DFT results

TiCu2Li2S4 (space group I-42m, no. 121) was studied in DFT (r2SCAN), where its lowest zone-center optical phonon frequency (negative if imaginary) equals 85.70 cm^-1, its average κL at 300 K equals 3.983 W m-1 K-1, its κ_lat ⊥ c at 300 K equals 4.720 W m-1 K-1, its c-axis κ_lat at 300 K equals 2.510 W m-1 K-1 and its Tr(κL)/3 at 300 K with zero isotopic mass variance equals 4.005 W m-1 K-1.
ordered Ba0.5Sr0.5O2 (space group Cmmm, no. 65) (-0.5% biaxial strain in the (100) plane) was studied in DFT (r2SCAN), where its lowest zone-center optical phonon frequency (negative if imaginary) equals -99.04 cm^-1, its mean electronic dielectric constant ε∞ equals 3.247 and its directionally averaged long-wavelength refractive index equals 1.802.
Within hybrid DFT (HSE06), InRhPtSc (space group F-43m, no. 216) is found to have a lowest zone-center optical phonon frequency (negative if imaginary) of 101.0 cm^-1.
Within hybrid DFT (HSE06), ZnRh6Ir (space group P4/mmm, no. 123) is found to have a lowest zone-center optical phonon frequency (negative if imaginary) of 128.3 cm^-1.
Si2Ge3C (space group Imm2, no. 44) (+1.5% shear strain between [010] and [100]) was studied in GFN1-xTB (tight binding), where its lowest zone-center optical phonon frequency (negative if imaginary) equals 72.93 cm^-1.
TiLa2CaO6 (space group R-3, no. 148) was studied in MACE-MPA-0 (machine-learned potential), where its lowest zone-center optical phonon frequency (negative if imaginary) equals 42.28 cm^-1.
chalcopyrite SnZnN2 (space group I-42d, no. 122) was studied in DFT (r2SCAN), where its lowest zone-center optical phonon frequency (negative if imaginary) equals 141.4 cm^-1, its average κL at 300 K equals 46.68 W m-1 K-1, its κ_lat ⊥ c at 300 K equals 45.24 W m-1 K-1, its c-axis κ_lat at 300 K equals 49.57 W m-1 K-1 and its Tr(κL)/3 at 300 K with zero isotopic mass variance equals 54.37 W m-1 K-1.
Within DFT-LDA, LiN3 (space group R-3m, no. 166) is found to have a lowest zone-center optical phonon frequency (negative if imaginary) of 137.4 cm^-1.
Ca4Po3Te (space group Pm-3m, no. 221) (+1.2% biaxial strain in the (001) plane) was studied in DFT (r2SCAN), where its lowest zone-center optical phonon frequency (negative if imaginary) equals 42.86 cm^-1, its mean electronic dielectric constant ε∞ equals 6.494 and its directionally averaged long-wavelength refractive index equals 2.548.
Within vdW-DF-cx, NiRhHf2 (space group P4/mmm, no. 123) is found to have a lowest zone-center optical phonon frequency (negative if imaginary) of 83.89 cm^-1.
Within DFT (PBEsol), GaRhRuZr (space group F-43m, no. 216) is found to have a lowest zone-center optical phonon frequency (negative if imaginary) of 182.0 cm^-1.
AlCu2Ba (space group R-3m, no. 166) (+0.75% uniaxial strain along [0001]) was studied in DFT (PBEsol), where its lowest zone-center optical phonon frequency (negative if imaginary) equals 55.41 cm^-1.
PdBaH6 (space group R-3m, no. 166) was studied in DFT (PBEsol), where its lowest zone-center optical phonon frequency (negative if imaginary) equals 81.99 cm^-1, its mean electronic dielectric constant ε∞ equals 5.463, its directionally averaged long-wavelength refractive index equals 2.337 and its birefringence (ne − no) equals 0.078.
Within hybrid DFT (HSE06), GaNi2Pd (space group P4/mmm, no. 123) (on the lattice of PdNi2Al) is found to have a lowest zone-center optical phonon frequency (negative if imaginary) of 115.0 cm^-1.
As4S3O (space group P1, no. 1) (+3% biaxial strain in the (001) plane, other dimensions held) was studied in PET-OMAD-S+D3(BJ) (machine-learned potential), where its lowest zone-center optical phonon frequency (negative if imaginary) equals 24.80 cm^-1.
Al3Ga2ZnMg3 (space group P-62m, no. 189) was studied in DFT (PBEsol), where its lowest zone-center optical phonon frequency (negative if imaginary) equals 109.7 cm^-1, its phonon-limited basal-plane resistivity at 300 K equals 13.23 μΩ cm, its phonon resistivity ρph parallel to c at T = 300 K equals 8.330 μΩ cm, its dimensionless electron–phonon coupling λel-ph equals 0.370 and its electron mean free path at 300 K equals 12.00 nm.
Within DFT (PBEsol), Pb4As2O (space group I4mm, no. 107) is found to have a lowest zone-center optical phonon frequency (negative if imaginary) of -49.23 cm^-1.
GaIn5N5As (space group P3m1, no. 156) was studied in DFT (r2SCAN), where its lowest zone-center optical phonon frequency (negative if imaginary) equals 26.52 cm^-1.
Sn4SSeTe2 (space group R-3m, no. 166) (at 1.5 GPa) was studied in PET-OMat-S (machine-learned potential), where its lowest zone-center optical phonon frequency (negative if imaginary) equals 12.46 cm^-1.
Al2BaSe2Te2 (space group Cccm, no. 66) (+2% uniaxial strain along [100]) was studied in DFT (r2SCAN), where its lowest zone-center optical phonon frequency (negative if imaginary) equals 29.91 cm^-1, its mean electronic dielectric constant ε∞ equals 5.286 and its directionally averaged long-wavelength refractive index equals 2.299.
Within rVV10, Ti3ZrS7Se (space group P3m1, no. 156) is found to have a lowest zone-center optical phonon frequency (negative if imaginary) of 21.87 cm^-1.
AlCuTi2 (space group Pmmm, no. 47) was studied in DFT (PBEsol), where its lowest zone-center optical phonon frequency (negative if imaginary) equals 157.7 cm^-1, its dimensionless electron–phonon coupling λel-ph equals 0.481 and its electron mean free path at 300 K equals 3.852 nm.
InRb3P2 (space group Ibam, no. 72) (on the lattice of K3InP2) was studied in DFT (r2SCAN), where its lowest zone-center optical phonon frequency (negative if imaginary) equals 49.80 cm^-1.
Within PET-OMat-S (machine-learned potential), PtCu3 (space group R-3m) (on the lattice of PtNi3) is found to have a lowest zone-center optical phonon frequency (negative if imaginary) of 71.16 cm^-1.
Ga2AgPdLa (space group I-4m2, no. 119) was studied in SevenNet-l3i5 (machine-learned potential), where its lowest zone-center optical phonon frequency (negative if imaginary) equals 59.17 cm^-1.
Within r2SCAN+D3(BJ), Sn2ZrSe6 (space group C2/m, no. 12) is found to have a lowest zone-center optical phonon frequency (negative if imaginary) of 24.61 cm^-1.
Zn3CdMgS5 (space group R3m, no. 160) (-1% uniaxial strain along [1-100]) was studied in DFT (r2SCAN), where its lowest zone-center optical phonon frequency (negative if imaginary) equals 35.50 cm^-1.
WZrSrO6 (space group P312, no. 149) was studied in PET-OMat-S (machine-learned potential), where its lowest zone-center optical phonon frequency (negative if imaginary) equals 71.96 cm^-1.
MgCaLi2Br4Cl2 (space group P1, no. 1) (+2% uniaxial strain along [010]) was studied in DFT (PBEsol), where its lowest zone-center optical phonon frequency (negative if imaginary) equals 54.64 cm^-1, its mean electronic dielectric constant ε∞ equals 3.324 and its directionally averaged long-wavelength refractive index equals 1.823.
Within BEEF-vdW, Co2YGe2 (space group I4/mmm, no. 139) is found to have a lowest zone-center optical phonon frequency (negative if imaginary) of 137.2 cm^-1.
Within DFT (PBEsol), TiNb2Mg2 (space group I4/mmm, no. 139) is found to have a lowest zone-center optical phonon frequency (negative if imaginary) of 65.88 cm^-1.
Within DFT (r2SCAN), alpha-V2O5 (space group Pmmn) (+1.5% biaxial strain in the (100) plane) is found to have a lowest zone-center optical phonon frequency (negative if imaginary) of 69.17 cm^-1, a mean electronic dielectric constant ε∞ of 4.906 and a directionally averaged long-wavelength refractive index of 2.215. In experiments on unstrained V2O5 (Pmmn), the electronic permittivity is 4 and the refractive index is 2.42.